Simulation summary

| crystal | symmetry | functional | remark | result |
|---|---|---|---|---|
| W3Ag | P2/m | EAM (force field) | - | volume of the unit cell (Z = 1) 66.92 Å³ |
| Si<sub>3</sub>GeO<sub>8</sub> | No. 25 | GGA-PBE | - | volume of the unit cell 203.0 Å³; number of formula units Z 2 |
| Pb2HgS3 | C2/m | r²SCAN | - | volume of the unit cell 309.7 Å³; number of atoms in the cell 12; volume per atom 25.81 Å³ |
| ferberite (iron tungstate) | - | PBE+D3 | D3 may have made this false | volume of the unit cell 133.8 Å³; number of formula units Z 2 |
| LaAgPb2Al | I-4m2 | BEEF-vdW | - | volume of the unit cell (10 atoms) 278.0 Å³; volume per atom 27.80 Å³ |
| Li<sub>3</sub>YIn<sub>4</sub> | No. 166 | r²SCAN+rVV10 | - | volume of the unit cell (hexagonal axes) 505.4 Å³; number of formula units Z 3 |
| Ba<sub>3</sub>MnHf<sub>2</sub>O<sub>9</sub> | No. 164 | r²SCAN+U | - | volume of the unit cell (15 atoms) 203.4 Å³ |
| RbNaBr6 | P2/m | r²SCAN | - | volume of the unit cell (8 atoms) 280.6 Å³ |
| rock-salt zirconium nitride | - | GGA-PBEsol | - | volume of the unit cell 94.35 Å³; number of formula units Z 4 |
| AgIn3Sb2Te2 | P-4m2 | HSEsol | - | volume of the unit cell (8 atoms) 267.4 Å³ |
| BaCa<sub>2</sub>Y | No. 123 | r²SCAN | - | volume of the unit cell 178.7 Å³; number of atoms in the cell 4 |
| Mn<sub>4</sub>Ta<sub>2</sub>O<sub>9</sub> | No. 165 | r²SCAN | - | volume of the unit cell (Z = 2) 347.7 Å³; volume per atom 11.59 Å³ |
| KCu2UBr8 | P-1 | r²SCAN+U | - | volume of the unit cell 409.4 Å³; number of formula units Z 1 |
| FeCoNi | Imm2 | GGA-PBE | - | volume of the unit cell (6 atoms) 67.02 Å³; volume per atom 11.17 Å³ |
| LiSiB | No. 186 | r²SCAN | - | volume of the unit cell (6 atoms) 62.04 Å³ |
| Ru2GeSi | P4/mmm | GGA-PBEsol | - | volume of the unit cell 51.69 Å³; number of formula units Z 1; volume per atom 12.92 Å³ |
| ErZnPb | No. 216 | SevenNet-l3i5 (machine-learned potential) | not the ground state | volume of the unit cell 293.3 Å³; number of atoms in the cell 12 |
| Na<sub>2</sub>MnGe<sub>2</sub>Se<sub>6</sub> | No. 140 | r²SCAN | - | volume of the unit cell (Z = 4) 1180 Å³; volume per atom 26.81 Å³ |
| La<sub>3</sub>AsSe<sub>6</sub> | No. 36 | r²SCAN+rVV10 | - | volume of the unit cell (Z = 4) 1209 Å³ |
| VRhMn2Se8 | P-1 | rev-vdW-DF2 | - | volume of the unit cell 239.7 Å³; number of atoms in the cell 12; volume per atom 19.97 Å³ |
| beryllium hydride | No. 122 | PET-OMAD-S+D3(BJ) (machine-learned potential) | - | volume of the unit cell (Z = 4) 85.13 Å³ |
| (NH<sub>4</sub>)<sub>2</sub>NaGaF<sub>6</sub> | No. 225 | r²SCAN+rVV10 | - | volume of the unit cell 594.7 Å³; number of atoms in the cell 72; volume per atom 8.260 Å³ |
| Ge<sub>2</sub>Sb<sub>2</sub>SeTe<sub>4</sub> | No. 8 | GGA-PBEsol | - | volume of the unit cell 525.0 Å³; number of formula units Z 2 |
| TiRuRhAl | Imm2 | GGA-PBEsol | - | volume of the unit cell (Z = 2) 109.2 Å³ |
| MnBi<sub>2</sub> | No. 140 | r²SCAN | - | volume of the unit cell 302.9 Å³; number of formula units Z 4; volume per atom 25.24 Å³ |
| Nd<sub>3</sub>Pt<sub>4</sub> | No. 148 | r²SCAN | - | volume of the unit cell (hexagonal axes) 937.0 Å³; number of formula units Z 6 |
| MgSn<sub>2</sub>ZnO<sub>4</sub> | No. 44 | rev-vdW-DF2 | - | volume of the unit cell 273.6 Å³; number of atoms in the cell 16 |
| VSbO4 | P21/m | r²SCAN+rVV10 | - | volume of the unit cell 182.8 Å³; number of atoms in the cell 12 |
| In<sub>3</sub>AlGaPAs<sub>4</sub> | No. 5 | HSE | - | volume of the unit cell 1017 Å³; number of formula units Z 4 |
| KSi<sub>2</sub>P<sub>3</sub> | No. 15 | GGA-PBE | - | volume of the unit cell 2215 Å³; number of formula units Z 16 |
| BaMgAl | No. 139 | HSE | - | volume of the unit cell (Z = 4) 385.4 Å³ |
| HfTiF<sub>8</sub> | No. 3 | SevenNet-l3i5+D3(BJ) (machine-learned potential) | - | volume of the unit cell (10 atoms) 146.0 Å³; volume per atom 14.60 Å³ |